compound & symmetry & case & method & longest distance from N to its first shell of neighbours [Å] & strain normal to the (010) plane [%] \\
\hline
In$_{2}$Al$_{3}$NP$_{4}$ & No. 8 & +2% (010) biaxial strain & DFT-PBEsol & 2.239 & -1.215 \\